Computed values

## ScInTe2 in Cm
DFT-PBEsol results
volume of the unit cell (8 atoms): 233.4 Å³

## Ba2CuWO6 in I4/mmm
DFT-r2SCAN results
volume of the unit cell: 270.9 Å³
number of atoms in the cell: 20
volume per atom: 13.55 Å³

## orthorhombic Gd-Mn-Ni-Cu compound GdMnNi2Cu2 in Imm2, orthorhombic
DFT-r2SCAN results
volume of the unit cell (12 atoms): 171.5 Å³

## monoclinic TeSe2 in C2/m, monoclinic
rVV10 results
volume of the unit cell: 342.1 Å³
number of atoms in the cell: 12